DFT results

When RhPb2 [I4/mcm, no. 140] is calculated with r2SCAN meta-GGA, the cell volume (12 atoms) is 265.9 Å³ and the volume per atom is 22.16 Å³.
We ran r2SCAN meta-GGA on CaAgAsO4 [I-4] and found that its cell volume is 248.4 Å³ and its number of formula units Z is 2.
We ran MACE-MPA-0+D3(BJ) (machine-learned potential) on Hf2ZrTiO8 [P-42m, no. 111] and found that its cell volume is 130.3 Å³, its number of formula units Z is 1 and its volume per atom is 10.86 Å³.
We ran r2SCAN meta-GGA on CaYMnC2 [Pnma, no. 62] and found that its cell volume (Z = 4) is 320.0 Å³.
When MnPd4Al5 [P4/mmm] is calculated with DFT (PBEsol), the cell volume is 136.7 Å³, the number of atoms in the cell is 10 and the volume per atom is 13.67 Å³.
We ran HSE06+D3 on LaH2I [R-3m, no. 166] and found that its cell volume (hexagonal axes, Z = 6) is 499.3 Å³.
We ran r2SCAN meta-GGA on NaCuH2S2 [Pccm] and found that its cell volume (Z = 2) is 195.6 Å³.
When In2Ga2STe3 [P3m1, no. 156] is calculated with r2SCAN+D3(BJ), the cell volume is 245.8 Å³ and the number of formula units Z is 1.
We ran r2SCAN meta-GGA on Tl2AlF5 [P4/mmm] and found that its cell volume is 145.4 Å³ and its number of atoms in the cell is 8.
We ran DFT-LDA on NaBeAs [P63/mmc, no. 194] and found that its cell volume is 106.0 Å³ and its number of atoms in the cell is 6.
When NdMgAlGeTe2 [R-3m] is calculated with r2SCAN meta-GGA, the cell volume (hexagonal axes) is 1014 Å³, the number of formula units Z is 6 and the volume per atom is 28.16 Å³.
When HfZr2C2 [Immm] is calculated with r2SCAN meta-GGA, the cell volume is 154.4 Å³ and the number of formula units Z is 2.
When Cs2Sn4Cl5Br5 [Cm, no. 8] is calculated with PET-OMat-S (machine-learned potential), the cell volume is 1164 Å³, the number of formula units Z is 2 and the volume per atom is 36.37 Å³.
We ran revPBE+D3(BJ) on rhombohedral elemental bismuth and found that its cell volume (hexagonal axes, 6 atoms) is 202.5 Å³.
When Mg6MnZnO8 [P4/mmm, no. 123] is calculated with PBE+U, the cell volume (16 atoms) is 159.0 Å³ and the volume per atom is 9.940 Å³.
We ran DFT (PBE) on B2 PdMn [Pm-3m] and found that its cell volume is 30.00 Å³ and its number of atoms in the cell is 2.
When CaLaTc4Si4 [P4/mmm] is calculated with r2SCAN meta-GGA, the cell volume (Z = 1) is 178.9 Å³.
When hydrochlorothiazide form I (C7H8ClN3O4S2) is calculated with r2SCAN+rVV10, the cell volume (50 atoms) is 565.0 Å³.
We ran DFT (PBEsol) on Pt3Ga2Te2 [R-3m, no. 166] and found that its cell volume (hexagonal axes, Z = 3) is 399.2 Å³.
When ordered Sn0.5Si0.5O2 [P21/c, no. 14] is calculated with rigid-ion Morse (force field), the cell volume (12 atoms) is 120.8 Å³ and the volume per atom is 10.07 Å³.
When InAl3P3As [P3m1, no. 156] is calculated with HSE06 hybrid DFT, the cell volume is 178.7 Å³, the number of formula units Z is 1 and the volume per atom is 22.34 Å³.
When W3ReB4 [Imm2] is calculated with r2SCAN meta-GGA, the cell volume (Z = 2) is 164.0 Å³.
When HfTiNbSnB5 [P-6m2, no. 187] is calculated with r2SCAN meta-GGA, the cell volume is 202.3 Å³, the number of formula units Z is 2 and the volume per atom is 11.24 Å³.
When CsLuS2O8 [P-3m1, no. 164] is calculated with r2SCAN meta-GGA, the cell volume (12 atoms) is 216.7 Å³.
We ran DFT (PBEsol) on coloradoite (mercury(II) telluride) and found that its cell volume is 278.0 Å³, its number of formula units Z is 4 and its volume per atom is 34.75 Å³.
We ran MACE-MPA-0 (machine-learned potential) on CsMoBr6 [R-3m, no. 166] and found that its cell volume (hexagonal axes, 24 atoms) is 915.5 Å³.
We ran DFT (PBEsol) on scandium orthotantalate [Pc, no. 7] and found that its cell volume is 129.0 Å³ and its number of atoms in the cell is 12.
We ran PBE+D3(BJ) on ordered SnSe0.75S1.25 [Cm, no. 8] and found that its cell volume is 569.1 Å³, its number of atoms in the cell is 24 and its volume per atom is 23.71 Å³.
We ran r2SCAN+rVV10 on CaPbCl2I2 [P-1, no. 2] and found that its cell volume (Z = 2) is 427.3 Å³ and its volume per atom is 35.61 Å³.
We ran PET-MAD-S 1.6 (machine-learned potential) on PbLaAlS4 [P21/m, no. 11] and found that its cell volume is 344.9 Å³ and its number of formula units Z is 2.
We ran DFT (PBEsol) on MgLu3O [Pm-3m, no. 221] and found that its cell volume is 100.3 Å³ and its number of atoms in the cell is 5.
We ran r2SCAN meta-GGA on MgB2S4 [I4/m, no. 87] and found that its cell volume (14 atoms) is 244.6 Å³ and its volume per atom is 17.47 Å³.